Simulation summary

When KTh2V3O12 (space group C2/c, No. 15) is calculated with DFT-r2SCAN, the conventional cell volume (72 atoms) is 1052 Å³. When Co2InAg3Ru4 (space group Amm2, No. 38) is calculated with DFT-r2SCAN, the volume of the unit cell is 304.6 Å³ and the number of formula units Z is 2. When Al7P2As4Sb (space group R3m, No. 160) is calculated with DFT-r2SCAN, the unit-cell volume (hexagonal axes) is 968.2 Å³, the number of atoms in the cell is 42 and the volume per atom is 23.05 Å³. We ran DFT-r2SCAN on MgIr3O6 (space group P21) and found that its unit cell volume (20 atoms) is 206.6 Å³. We ran r²SCANh+SOC on Y2S2Te (space group Immm, No. 71) and found that its volume of the conventional unit cell is 302.5 Å³ and its number of atoms in the cell is 10. When AgCuZnGeTe4 (space group I-4, No. 82) is calculated with DFT-PBEsol, the conventional cell volume is 448.4 Å³ and the number of formula units Z is 2. We ran revTPSS on Mg4SiGeO8 (space group F-43m, No. 216) and found that its unit-cell volume (56 atoms) is 549.5 Å³. When C20H30N2O6P2 (space group P-1, No. 2) is calculated with r²SCAN+rVV10, the unit-cell volume (Z = 1) is 539.4 Å³. When trigonal barium silicide is calculated with SOGGA, the volume of the unit cell (3 atoms) is 71.94 Å³ and the volume per atom is 23.98 Å³. When AlB2N3 (space group I-4m2) is calculated with DFT-r2SCAN, the unit cell volume (12 atoms) is 87.49 Å³. We ran PET-OMAD-S (machine-learned potential) on Ga3PAsSb (space group P3m1) and found that its unit-cell volume is 141.6 Å³ and its number of atoms in the cell is 6. We ran EAM (force field) on Fe3PtNi4 (space group Pmmm, No. 47) and found that its unit cell volume (Z = 1) is 90.59 Å³. We ran PET-OMat-S (machine-learned potential) on HfPt2Si2 (space group I4/mmm) and found that its cell volume is 159.5 Å³ and its number of atoms in the cell is 10. When TaNbW2Mo4 (space group P2/m, No. 10) is calculated with DFT-r2SCAN, the unit-cell volume (8 atoms) is 129.6 Å³. When Cd2Hg3ZnTe6 (space group Cm) is calculated with MACE-MPA-0 (machine-learned potential), the volume of the unit cell is 854.3 Å³ and the number of formula units Z is 2. We ran SevenNet-l3i5 (machine-learned potential) on In4NAs3 (space group Pmm2) and found that its volume of the unit cell (8 atoms) is 201.9 Å³.